lanthanum manganese nitride (LaMnN₂) [Pmmn, #59], (101) surface plane, outermost layer La, subsurface MnN, from the bulk band edges | HSE06 (remark: The ionisation energy lies outside the usual range, so it may be wrong) | E_vac − E_CBM 0.94 eV
strontium rhodium fluoride (SrRh₂F₁₁) [I4/mcm, #140], (101) surface plane, outermost layer F, subsurface F, from the bulk band edges | HSE06 | E_vac − E_CBM 8.17 eV
strontium zirconium fluoride (Sr₅Zr₃F₂₂) [P2₁2₁2, #18], (011) surface plane, outermost layer F, subsurface 2 F, F and F, from the bulk band edges | HSE06 | E_vac − E_CBM 2.20 eV
YAg(CO3)2 [C2/c], (11-1) surface, ending in YCO2 over O, from the bulk band edges | HSE06 | E_vac − E_CBM 2.23 eV
ordered Hg₀.₅Cd₀.₅Se₀.₅S₀.₅ [R3m, #160], (011̄8) surface plane, outermost layer HgSe (out of HgCdSeS), subsurface HgCdSeS, from the bulk band edges | HSE06 | E_vac − E_CBM 5.38 eV
Ba₂Cd(HPO₄)₂(H₂PO₄)₂ [P2₁/c, #14], (011) surface plane, outermost layer BaHO₂, subsurface HO, from the bulk band edges | r2SCAN | E_vac − E_CBM 1.50 eV
CsN₃O₄ [Pca2₁, #29], (010) surface plane, outermost layer Cs, subsurface O, O and N, from the bulk band edges | HSE06 | E_vac − E_CBM 2.34 eV
Ba3Cu2O5 [Immm], (001) surface, ending in BaO over CuO, from the bulk band edges | HSE06 | E_vac − E_CBM 0.98 eV
orthorhombic ZnGeN2 [Pna21], (100) surface, ending in ZnGeN2 over ZnGeN2, from the bulk band edges | HSE06 | E_vac − E_CBM 3.38 eV
TeSO₅ [P1̄, #2], (001) surface plane, outermost layer O (out of SO), subsurface O, O, S (out of SO) and O, from the bulk band edges | HSE06 | E_vac − E_CBM 4.71 eV
ordered Ga₀.₅Al₀.₅P [P4̄m2, #115], (001) surface plane, outermost layer half a plane of Ga, subsurface P, from the bulk band edges | HSE06 | E_vac − E_CBM 3.29 eV
half-Heusler YNiSb, (100) surface plane, outermost layer YSb, subsurface Ni, from the bulk band edges | r2SCAN | E_vac − E_CBM 2.99 eV
Ag₃BrI₂ [Imm2, #44], (100) surface plane, 11.3 Å thick | HSE06 | E_vac − E_CBM 3.95 eV
Ru2HfSi [Fm-3m], (111) surface, ending in half a plane of Ru over Hf, from the bulk band edges | r2SCAN | E_vac − E_CBM 3.07 eV
strontium silver sulfide (SrAg₂S₂) [P3̄m1, #164], (0001) surface plane, outermost layer Ag, subsurface S, from the bulk band edges | HSE06 | E_vac − E_CBM 3.54 eV
magnesium manganese hydride (Mg₃MnH₇) [P6₃/mmc, #194], (213̄0) surface plane, outermost layer half a plane of H, subsurface 2 H (out of Mg₂H₃), Mg₂H (out of Mg₂H₃), half a plane of H and Mg₂Mn₂, from the bulk band edges | r2SCAN | E_vac − E_CBM 2.08 eV
C₈H₉CoNO₆ [P1̄, #2], (100) surface plane, outermost layer H (out of CH), subsurface O, H, H, O, H, HN, O, CoH, C (out of CH) and HO, from the bulk band edges | HSE06 | E_vac − E_CBM 2.12 eV
zinc platinum fluoride (ZnPtF₆) [R3̄, #148], (112̄6) surface plane, outermost layer 2 F (out of 3 F), subsurface F (out of 3 F) and ZnPt, from the bulk band edges | HSE06 | E_vac − E_CBM 6.20 eV
InOF [Fddd, #70], (011) surface plane, outermost layer half a plane of F, subsurface O, from the bulk band edges | HSE06 | E_vac − E_CBM 4.75 eV
Ge6SiC [R3m], (11-20) surface, 9.5 Å film | HSE06 | E_vac − E_CBM 4.54 eV
thallium aluminum fluoride (Tl₂AlF₅) [Cmcm, #63], (110) surface plane, outermost layer half a plane of Tl, subsurface 2 F, from the bulk band edges | r2SCAN | E_vac − E_CBM 2.11 eV
ordered Ga₀.₇₅Al₀.₂₅P₀.₅Sb₀.₅ [P3m1, #156], (112̄0) surface plane, 8.2 Å thick | HSE06 | E_vac − E_CBM 3.61 eV
15R-ZnS [R3m, #160], (011̄2) surface plane, outermost layer half a plane of S, subsurface Zn, S, Zn and S, from the bulk band edges | HSE06 | E_vac − E_CBM 3.54 eV [experiment: ZnS (cubic, F-43m): surface electron affinity = 3.9 eV (298 K)]
In2(CN2)3 [R-3c], (10-11) surface, ending in CN2 over InN, from the bulk band edges | r2SCAN | E_vac − E_CBM 4.54 eV